DFT results

At the r²SCAN+rVV10 level, YAl3Cl12 in P3112 shows a nearest-neighbour Al–Cl distance of 2.09 Å and a nearest-neighbour Y–Cl distance of 2.73 Å.
According to DFT-r2SCAN, MgZn4Bi in F-43m has a first-neighbor distance r(Zn–Zn) of 2.66 Å, a nearest-neighbour Mg–Zn distance of 3.15 Å and a nearest-neighbour Zn–Bi distance of 3.16 Å.
At the r²SCAN+rVV10 level, AgPdSb₆ in C2/m, #12 shows a nearest-neighbour Pd–Sb distance of 2.69 Å and a nearest-neighbour Ag–Sb distance of 2.79 Å.
According to DFT-r2SCAN, GaLiP₂Sr in C2/m, #12 has a nearest-neighbour Ga–P distance of 2.38 Å, a nearest-neighbour Li–P distance of 2.44 Å and a nearest-neighbour Sr–P distance of 3.01 Å.
According to DFT-r2SCAN, FeGe₂PdY in I4̄m2, #119 has a first-neighbor distance r(Ge–Ge) of 2.46 Å, a nearest-neighbour Fe–Ge distance of 2.47 Å, a nearest-neighbour Pd–Ge distance of 2.47 Å and a nearest-neighbour Y–Ge distance of 3.16 Å.
At the r²SCAN+rVV10 level, CsCmSe₂ in R3̄m, #166 shows a Cm–Se nearest-neighbor distance of 2.94 Å and a nearest-neighbour Cs–Se distance of 3.58 Å.
According to DFT-r2SCAN, Fe3Co in Cmme has a nearest-neighbour Fe–Co distance of 2.43 Å and a first-neighbor distance r(Fe–Fe) of 2.47 Å.
At the DFT-r2SCAN level, AgPdF3 in P21/m shows a nearest-neighbour Pd–F distance of 1.96 Å and a nearest-neighbour Ag–F distance of 2.37 Å.
At the DFT-r2SCAN level, GaO₆PbTe in P3̄1c, #163 shows a nearest-neighbour Te–O distance of 1.93 Å, a nearest-neighbour Ga–O distance of 1.98 Å and a nearest-neighbour Pb–O distance of 2.38 Å.
At the r²SCAN+U level, TiP3O9 in Cc shows a nearest-neighbour P–O distance of 1.48 Å and a nearest-neighbour Ti–O distance of 1.99 Å.
According to DFT-r2SCAN, AlBMg₂O₅ in Pbam, #55 has a nearest-neighbour B–O distance of 1.36 Å, a nearest-neighbour Al–O distance of 1.88 Å and a nearest-neighbour Mg–O distance of 1.97 Å.
At the r²SCAN+rVV10 level, La6SbAs2S3 in C2/m shows a nearest-neighbour La–S distance of 2.95 Å, a nearest-neighbour La–As distance of 3.03 Å and a nearest-neighbour La–Sb distance of 3.14 Å.
At the DFT-r2SCAN level, AmBO₅Si in P3₁, #144 shows a nearest-neighbour B–O distance of 1.44 Å, a nearest-neighbour Si–O distance of 1.60 Å and a nearest-neighbour Am–O distance of 2.32 Å.
According to DFT-r2SCAN, La2CrPdAs2O2 in P-4m2 has a nearest-neighbour La–O distance of 2.38 Å, a nearest-neighbour Cr–As distance of 2.51 Å and a nearest-neighbour Pd–As distance of 2.51 Å.
According to DFT-r2SCAN, V2Ru3Rh3 in Pmmm has a first-neighbor distance r(Rh–Rh) of 2.66 Å, a nearest-neighbour Ru–Rh distance of 2.66 Å and a nearest-neighbour V–Ru distance of 2.66 Å.
At the DFT-r2SCAN level, Hf7As2P2 in Imm2 shows a nearest-neighbour Hf–P distance of 2.60 Å and a nearest-neighbour Hf–As distance of 2.70 Å.
According to DFT-r2SCAN, InPtSr₂ in Amm2, #38 has a nearest-neighbour Pt–In distance of 2.71 Å, a nearest-neighbour Sr–In distance of 3.30 Å and a nearest-neighbour Sr–Pt distance of 3.35 Å.
At the DFT-r2SCAN level, ScZrFeNi in P4mm shows a nearest-neighbour Zr–Fe distance of 2.69 Å, a nearest-neighbour Zr–Ni distance of 2.76 Å and a nearest-neighbour Sc–Fe distance of 2.78 Å.
At the DFT-r2SCAN level, CoSe₅ in P2/m, #10 shows a nearest-neighbour Co–Se distance of 2.38 Å and a first-neighbor distance r(Se–Se) of 2.44 Å.
According to DFT-r2SCAN, Cu₂₃Lu₆ in Fm3̄m, #225 has a first-neighbor distance r(Cu–Cu) of 2.43 Å and a nearest-neighbour Lu–Cu distance of 2.84 Å.
At the DFT-r2SCAN level, Mg2AlGe in P21/m shows a nearest-neighbour Al–Ge distance of 2.67 Å and a nearest-neighbour Mg–Ge distance of 2.76 Å.
At the r²SCAN+U level, Na₂Ni₃O₅ in P1̄, #2 shows a nearest-neighbour Ni–O distance of 1.89 Å and a nearest-neighbour Na–O distance of 2.21 Å.
According to DFT-r2SCAN, Hf₂Pt₃Zn₂ in C2/m, #12 has a nearest-neighbour Pt–Zn distance of 2.56 Å and a nearest-neighbour Hf–Pt distance of 2.71 Å.
According to r²SCAN+rVV10, CsGeAsCl6 in P312 has a nearest-neighbour As–Cl distance of 2.51 Å, a nearest-neighbour Ge–Cl distance of 2.66 Å and a nearest-neighbour Cs–Cl distance of 3.42 Å.